GeSiO4 (space group Cc) by r2SCAN+D3(BJ) -> volume of the conventional unit cell (24 atoms) 360.5 Å³
MgZn2Se3 (space group P-3m1) by vdW-DF-cx -> unit-cell volume 235.9 Å³, number of formula units Z 2
In2GaI3 (space group Immm) by r2SCAN+rVV10 -> unit cell volume (Z = 2) 462.6 Å³
Ba2H2BrI (space group P4mm) by PBEsol+D3(BJ) -> cell volume 148.5 Å³, number of formula units Z 1
PtAuZn6 (space group C2/m) by r2SCAN meta-GGA -> volume of the unit cell 236.2 Å³, number of formula units Z 2
PtPdNi2Si2 (space group P4mm) by HSE06 hybrid DFT -> unit-cell volume 74.87 Å³, number of atoms in the cell 6
LaPtGe2Si (space group I4mm) by SevenNet-l3i5 (machine-learned potential) -> cell volume V (10 atoms) 199.3 Å³, volume per atom 19.93 Å³
CoNiAu2Sn8 (space group I4/mmm) by DFT (PBEsol) -> cell volume 529.1 Å³, number of formula units Z 2, volume per atom 22.04 Å³